Computed values

Task: estimate the r2SCAN meta-GGA result for MgAs4 (space group P4_12_12, no. 92).
Answer: second-order elastic constant C11 78.7 GPa, second-order elastic constant C12 36.5 GPa, second-order elastic constant C13 29.1 GPa, second-order elastic constant C33 96.4 GPa, second-order elastic constant C44 31.6 GPa and second-order elastic constant C66 39.7 GPa

Task: estimate the r2SCAN meta-GGA result for Ra2YMoO6 (space group Fm-3m, no. 225).
Answer: E_form -3.00 eV per atom

Q: What does r2SCAN meta-GGA give for KTlO2 (space group R-3m)?
A: The E above hull is 0.0 meV/atom, the crystal binding energy relative to isolated atoms is 3.34 eV per atom, the density ρ is 7.28 g/cm3 and the E_form (SOC) is -1.158 eV per atom.

Q: What does OFR2 give for KSrRhF6 (space group P312, no. 149) (biaxially strained by +1.5% in the (11-20) plane)?
A: The calculated VBM–CBM gap is 2.18 eV.